{"formula": "I4/mcm SrS2(100) on Fm-3m Na2S(111)", "xc": "r²SCAN+rVV10 with HSE06 band edges", "valence band offset ΔE_v (positive if lower in Na2S) [eV]": 1.10, "conduction band offset ΔE_c (positive if lower in Na2S) [eV]": -0.108}
{"formula": "F-43m LiZnP(110) on C2/m Sb2AsS2(20-1)", "xc": "r²SCAN+rVV10 with HSE06 band edges", "valence band offset ΔE_v (positive if lower in Sb2AsS2) [eV]": -0.0471, "conduction band offset ΔE_c (positive if lower in Sb2AsS2) [eV]": 1.20}
{"formula": "AlF3(10-11) [R-3c] covered by Ba3V2O8(0001) [R-3m]", "xc": "r²SCAN+rVV10 with HSE06 band edges", "valence band offset ΔE_v (positive if lower in AlF3) [eV]": 8.33, "conduction band offset ΔE_c (positive if lower in AlF3) [eV]": 2.93}
{"formula": "ZnGeAs2(101) [I-42d] covered by CdSiAs2(101) [I-42d], coincidence cell 2", "xc": "r²SCAN+rVV10", "remark": "not checked against measurements", "valence band offset ΔE_v (positive if lower in ZnGeAs2) [eV]": -0.27, "conduction band offset ΔE_c (positive if lower in ZnGeAs2) [eV]": 0.25}